{"formula": "Ba2YFeO6", "sg": "Fm-3m", "xc": "r2SCAN+U", "net magnetic moment [μB/formula unit]": 0.00}
{"formula": "BaAl4", "sg": "I4/mmm", "xc": "DFT (PBE)", "total spin moment [μB/formula unit]": 0.00}
{"formula": "Mg2PtZn", "sg": "Fm-3m", "xc": "r2SCAN+rVV10", "net magnetic moment [μB per formula unit]": 0.00}
{"formula": "Cu2Nb2O7", "sg": "C2/c", "xc": "r2SCAN+U", "total spin moment [μB per formula unit]": 0.00}